ZnAu$_{2}$Cu$_{4}$ in I4/mmm, No. 139 by r2SCAN meta-GGA => permittivity at 633 nm (ε1) -14, permittivity at 633 nm (ε2) 11
Ti20Si12C in P2/m by r2SCAN meta-GGA => electrons per atom (filled shells, Ti 3d) 3.0, band centre from the Fermi level (filled shells, Ti 3d) -1.70 eV, electrons per atom (filled shells, Si 3p) 3.2, band centre from the Fermi level (filled shells, Si 3p) -3.01 eV, electrons per atom (filled shells, C 2p) 3.4, band centre from the Fermi level (filled shells, C 2p) -3.26 eV
Mo$_{2}$V$_{4}$O$_{13}$ in P1, No. 1 by r²SCAN+U and HSE06 => largest shear thickness coupling k2 4.8 %, largest clamped film e31f 0.48 C/m², largest harvesting figure 2.2 GPa
Pt3Ag2Cu2 in C2/m by DFT (PBEsol) => mean distance from the Pt site to its 12 nearest neighbours 2.730 Å